When MgNiO2 (P4/mmm, #123) is calculated with r2SCAN+U, the highest phonon frequency is 642 cm-1, the highest longitudinal phonon frequency at gamma is 642 cm-1, the mean phonon frequency is 365 cm-1, the Debye temperature of the mean phonon frequency is 700 K, the widest phonon gap is 0 cm-1 and the zero point energy is 67.8 meV/atom.
When Ba2Cu3O5 (Immm, #71) is calculated with r²SCAN (remark: may be too low, without LO-TO splitting), the highest phonon frequency is 520 cm-1.